Calculated properties

- GaNiPdPt in Pmmm: OFR2 (remark: doubtful: it includes the strain energy of another functional's geometry) energy of formation -0.41 eV/atom
- INiO6Rb in P312: r2SCAN meta-GGA energy of formation -0.86 eV/atom
- Y2Pd4Al5 in Fmmm: r2SCAN meta-GGA energy of formation -0.87 eV/atom
- Ag4Ga8La in I4/mmm: r2SCAN meta-GGA energy of formation -0.15 eV/atom
- Cu4SSe4Sr4Te in P-1: r2SCAN meta-GGA energy of formation -1.29 eV/atom
- Sc3Ga2N5 in Immm: HSE06 hybrid DFT energy of formation -1.23 eV/atom
- Al3C3Mo2Y4 in C2/c: r2SCAN meta-GGA energy of formation -0.42 eV/atom
- telluronevskite (Bi3Se2Te): r²SCAN+rVV10 energy of formation -0.32 eV/atom
- AlB2-type B2Ho: HSE06 hybrid DFT energy of formation -0.64 eV/atom
- MgMn2(PO4)2 in P-1: r²SCAN+U energy of formation -2.57 eV/atom
- S8Sc3Y in P1: r2SCAN meta-GGA energy of formation -1.85 eV/atom
- O8TaTlZr2 in Cmmm: r2SCAN meta-GGA energy of formation -2.89 eV/atom
- CdMgP4Si2 in I-4: r²SCAN+rVV10 energy of formation -0.40 eV/atom
- W2PtIr in Amm2: DFT (PBEsol) energy of formation -0.16 eV/atom
- ordered PbGe0.25Sn0.75 in Cmm2: SevenNet-0 (machine-learned potential) energy of formation 0.17 eV/atom
- As3Be2PSi2 in C2: r2SCAN meta-GGA energy of formation -0.33 eV/atom
- Ag2NiO2 in R-3m: r²SCAN+U energy of formation -0.58 eV/atom
- theta-Fe4Al13 in C2/m: vdW-DF-cx energy of formation -0.33 eV/atom
- Cu4Pd3Ti4 in Immm: r2SCAN meta-GGA energy of formation -0.35 eV/atom
- CP2Sr2Y2 in P63/mmc: r2SCAN meta-GGA energy of formation -0.92 eV/atom
- Cs2VI5 in Fmm2: r²SCAN+U+rVV10 energy of formation -1.16 eV/atom
- N3VW in P21/c: r2SCAN meta-GGA energy of formation -0.78 eV/atom
- CoMgPtSi2 in C2/m, SL with (m, n) = (1, 1): SCAN (remark: doubtful: it includes the strain energy of another functional's geometry) energy of formation -0.50 eV/atom
- AsSc2Se in P4/mmm: HSE06 hybrid DFT energy of formation -1.74 eV/atom